Calculated properties

When rhombohedral Pt-Au compound PtAu (R-3m, no. 166) is calculated with r2SCAN meta-GGA, the E_above_hull is 24 meV atom⁻¹, the crystal binding energy relative to isolated atoms is 4.53 eV/atom, the N(EF) is 0.47 per eV per atom, the bare electronic specific heat coefficient γ is 2.22 mJ/(mol K²), the ρ_calc is 19.96 g cm⁻³ and the heat of formation with spin-orbit effects included is 0.018 eV/atom.
We ran r2SCAN meta-GGA on tetragonal Ca-Nb-Ru compound CaNbRu2 (P4/mmm, no. 123) and found that its E_above_hull is 56 meV atom⁻¹, its crystal binding energy relative to isolated atoms is 5.42 eV/atom, its N(EF) is 0.36 per eV per atom, its bare electronic specific heat coefficient γ is 3.40 mJ/(mol K²) and its ρ_calc is 7.90 g cm⁻³.
When orthorhombic calcium zinc silicide Ca3Zn4Si4 (Immm, no. 71) is calculated with r2SCAN meta-GGA, the E_above_hull is 3 meV atom⁻¹, the crystal binding energy relative to isolated atoms is 3.25 eV/atom, the N(EF) is 0.24 per eV per atom, the bare electronic specific heat coefficient γ is 6.2 mJ/(mol K²) and the ρ_calc is 3.83 g cm⁻³.
We ran r2SCAN+rVV10 on HfV2Se6 (C2/m) and found that its E_above_hull is 50 meV atom⁻¹, its crystal binding energy relative to isolated atoms is 4.68 eV/atom, its N(EF) is 0.27 per eV per atom, its bare electronic specific heat coefficient γ is 5.85 mJ/(mol K²), its ρ_calc is 6.15 g cm⁻³ and its heat of formation with spin-orbit effects included is -1.041 eV/atom.
We ran r2SCAN meta-GGA on orthorhombic Zr-Ni-Rh compound Zr2NiRh (Amm2, no. 38) and found that its E_above_hull is 18 meV atom⁻¹, its crystal binding energy relative to isolated atoms is 6.01 eV/atom, its N(EF) is 0.76 per eV per atom, its bare electronic specific heat coefficient γ is 7.16 mJ/(mol K²) and its ρ_calc is 8.21 g cm⁻³.
We ran r2SCAN meta-GGA on NbPtCu4 (F-43m) and found that its E_above_hull is 45 meV atom⁻¹, its crystal binding energy relative to isolated atoms is 4.81 eV/atom, its N(EF) is 0.65 per eV per atom, its bare electronic specific heat coefficient γ is 9.24 mJ/(mol K²), its ρ_calc is 11.68 g cm⁻³ and its heat of formation with spin-orbit effects included is -0.188 eV/atom.
When MgFeRhPd (F-43m) is calculated with r2SCAN meta-GGA, the E_above_hull is 96 meV atom⁻¹, the crystal binding energy relative to isolated atoms is 4.36 eV/atom, the N(EF) is 0.64 per eV per atom, the bare electronic specific heat coefficient γ is 6.04 mJ/(mol K²) and the ρ_calc is 8.43 g cm⁻³.
When tetragonal Fe-Co-Al compound Fe2CoAl4 (I4/mmm, no. 139) is calculated with r2SCAN meta-GGA, the E_above_hull is 122 meV atom⁻¹, the crystal binding energy relative to isolated atoms is 4.27 eV/atom, the N(EF) is 0.47 per eV per atom, the bare electronic specific heat coefficient γ is 7.84 mJ/(mol K²) and the ρ_calc is 4.90 g cm⁻³.
When Nb3V2Ru (Cmmm) is calculated with r2SCAN meta-GGA, the E_above_hull is 58 meV atom⁻¹, the crystal binding energy relative to isolated atoms is 5.99 eV/atom, the N(EF) is 0.87 per eV per atom, the bare electronic specific heat coefficient γ is 12.30 mJ/(mol K²) and the ρ_calc is 8.50 g cm⁻³.
We ran r2SCAN meta-GGA on orthorhombic manganese cobalt silicide Mn2Co3Si (Cmmm, no. 65) and found that its E_above_hull is 58 meV atom⁻¹, its crystal binding energy relative to isolated atoms is 4.55 eV/atom, its N(EF) is 0.41 per eV per atom, its bare electronic specific heat coefficient γ is 5.82 mJ/(mol K²) and its ρ_calc is 7.81 g cm⁻³.
When rhombohedral silver bismuth tin selenide Ag2BiSnSe4 (R3m, no. 160) is calculated with r2SCAN meta-GGA, the E_above_hull is 72 meV atom⁻¹, the crystal binding energy relative to isolated atoms is 2.93 eV/atom, the N(EF) is 0.44 per eV per atom, the bare electronic specific heat coefficient γ is 8.32 mJ/(mol K²), the ρ_calc is 7.28 g cm⁻³ and the heat of formation with spin-orbit effects included is -0.228 eV/atom.
We ran r2SCAN meta-GGA on tetragonal Ba-Ca-La-Au compound BaCa2LaAu (P4/mmm, no. 123) and found that its E_above_hull is 83 meV atom⁻¹, its crystal binding energy relative to isolated atoms is 3.03 eV/atom, its N(EF) is 1.05 per eV per atom, its bare electronic specific heat coefficient γ is 12.35 mJ/(mol K²), its ρ_calc is 4.42 g cm⁻³ and its heat of formation with spin-orbit effects included is -0.325 eV/atom.